Simulation summary

| Compound | Symmetry | Case | Theory | Remark | Result | expt. |
|---|---|---|---|---|---|---|
| PrPt | Pnma | - | r²SCAN | - | elastic modulus c44 38.9 GPa; elastic modulus c55 27.8 GPa; elastic modulus c66 37.8 GPa | - |
| Si5CGe4 | R3m | -3% uniaxial deformation along [0001], cell otherwise fixed | GGA-PBEsol | - | frequency of the lowest Γ-point optical mode (negative values denote imaginary frequencies) 55.61 cm-1 | - |
| Sr2Sc2(B2O5)(BO3)2 | P-1 | - | r²SCAN | - | average Bader volume per Sr atom 16.5 Å³; average Bader volume per Sc atom 8.4 Å³; average Bader volume per B atom 1.5 Å³; average Bader volume per O atom 15.0 Å³ | - |
| SiGe7 | P-4m2 | - | Tersoff (force field) | - | mean atomic volume 22.3 Å^3/atom | - |
| ScTi3In3 | P6_3/m | - | MACE-MPA-0 (machine-learned potential) | - | ΔHf -0.19 eV atom⁻¹ | - |
| Ba5Sb4 | Cmce | Sb vacancy, site 8f at 0 0.11 0.61, in the growth that favours it most | r²SCAN+rVV10 with HSE06 band edges | further charges may be stable | charge-state +1 formation energy (EF at the VB maximum) 0.34 eV; charge-state 0 formation energy (EF at the VB maximum) 0.69 eV | - |
| Ba2SrCa3Mg6 | C2/m | - | SevenNet-0 (machine-learned potential) | - | B0 19 GPa | - |
| MoTe0.233S1.767 | P6_3/mmc | chemically disordered alloy | r²SCAN+rVV10 | - | mean atomic volume 19.3 Å^3/atom | - |
| SrPO3F (001) surface | P2_1/c | 10.3 Å thin film | vdW-DF3-opt1 | doubtful: it includes the strain energy of another functional's geometry | γ_surf 0.47 J/m^2 | - |
| Hf2TeS3 | R-3m | - | HSE06 | - | theoretical band gap Eg 0.46 eV | - |
| hP12-WB2 | P63/mmc | - | r²SCAN | - | L* (CIELAB colour) 75; a* (CIELAB colour) 3; b* 6; metric chroma C*ab 6 | - |
| LaCoAsN (101) surface | P4/nmm | La-terminated, with Co beneath | r²SCAN | - | on-site magnetic moment μ of the outermost Co atoms 1.27 Bohr magnetons | - |
| CaMgIn4S8 | R3m | - | r²SCAN | - | electronic contribution to the dielectric constant 6.03; ionic permittivity 6.92; real part of the refractive index 2.45; refractive index anisotropy (Δn) 0.061; R (below Eg) 0.177; electronic polarizability 49.5 Å³ per formula unit | - |
| La2CrRh3As4 | P-4m2 | - | r²SCAN + spin-orbit coupling | - | lanthanum orbital moment m_orb for S ∥ a -0.001 Bohr magnetons | - |
| TlCuPuSe2S | P2_1/m | - | r²SCAN+rVV10 | - | net spin moment 0.00 μB/atom | - |
| GaZrMoO6 | P4_2nm | T/K = 300 | r²SCAN+U | - | a-axis κph within one 100 nm crystallite 4.2 W/m-K; phonon thermal conductivity in the b direction inside one 100 nm grain 4.2 W/m-K; lattice thermal conductivity along the c axis within a single 100 nm grain 3.7 W/m-K | - |
| FeCuAl2 | P4/mmm | - | r²SCAN | - | EFG Vzz (Al) 0.30 ×10²¹ V/m²; (Vxx − Vyy)/Vzz at the Al site 0.00; Al quadrupolar coupling magnitude 1.06 MHz; max. NQR freq. (Al) 0.319 MHz | - |
| BaInNbO5 | C2/c | - | r²SCAN | - | ΔHf -2.66 eV atom⁻¹ | - |
| RbLi6SbO6 | R-3m | 121Sb Mössbauer spectrum | r²SCAN | - | isomeric shift of Sb referred to InSb 7.76 mm/s; nuclear quadrupole coupling constant of antimony -1.33 mm/s; EFG Vzz (Sb) 3.04 ×10²¹ V/m²; (Vxx − Vyy)/Vzz at the Sb site 0.00 | - |
| Li2BaAl2Ge2 | R-3m | - | r²SCAN | - | ΔHf -0.48 eV atom⁻¹ | - |
| CsSbN2 | Fd-3m | - | HSE06 | - | theoretical lowest direct bandgap 1.387 eV | - |
| BaBi4O6Br2 | I4/mmm | - | r²SCAN+rVV10 | - | 400–700 nm absorption cross section per volume of a sphere in water in the small-particle limit 3.5 μm²/μm³; 700–1350 nm absorption cross section per volume of a sphere in water in the small-particle limit 1.2 μm²/μm³ | - |
| Fe(110) in contact with ZrO2(−111) (baddeleyite structure) | - | - | r²SCAN+rVV10 | this method failed a lab check: a work of adhesion's change between two substrates | W_sep 1.67 J/m^2; interfacial work of adhesion (bounded above by 2γ of the metal) 1.67 J/m^2; Young contact angle θY 114 deg | Fe on ZrO2: work of adhesion 1.37 J/m² (liquid metal, in Ar + H2, sessile drop contact angle) |
| V3Cr3Ga2 | R32 | - | r²SCAN | - | gallium 4p occupation number per atom 2.7; mean energy of the filled gallium 4p states measured from the Fermi level -3.08 eV | - |
| Ti2VCo3 | P4/mmm | - | r²SCAN | - | 400–700 nm absorption cross section per volume of a sphere in water in the small-particle limit 7.2 μm²/μm³; 700–1350 nm absorption cross section per volume of a sphere in water in the small-particle limit 4.8 μm²/μm³ | - |
| Tm2Fe12P7 | P-6 | - | r²SCAN | - | mean atomic volume 12.4 Å^3/atom | - |
| antiperovskite K3AuO (100) surface | - | K2O-terminated, with KAu beneath, from the bulk band edges | HSE06 | - | surface ionization potential 3.22 eV | - |
| Hf2TaGa2 | P4/mbm | - | r²SCAN | - | Ta quadrupolar coupling magnitude 974 MHz; max. NQR freq. (Ta) 209 MHz; EFG Vzz (Ga) -3.51 ×10²¹ V/m²; (Vxx − Vyy)/Vzz at the Ga site 0.36; Ga quadrupolar coupling magnitude 14.5 MHz; max. NQR freq. (Ga) 7.40 MHz | - |
| Hf3TiRh2 | P4mm | - | PET-OMat-S (machine-learned potential) | - | ΔHf -0.60 eV atom⁻¹ | - |
| BiReO4 | Cmcm | - | r²SCAN | - | density of states at the Fermi level with spin-orbit coupling 0.20 per eV per atom | - |
| MgYAlSn2 | P3m1 | - | r²SCAN | - | mean atomic volume 26.2 Å^3/atom | - |
| ScAl(BO3)2 | R-3 | CB electrons | HSE06 + spin-orbit coupling | - | thermopower at 300 K for a doping level of 1e+18 cm⁻³ -715 μV/K; thermopower at 300 K for a doping level of 1e+19 cm⁻³ -517 μV/K; thermopower at 300 K for a doping level of 1e+20 cm⁻³ -321 μV/K; thermopower at 300 K for a doping level of 1e+21 cm⁻³ -145 μV/K | - |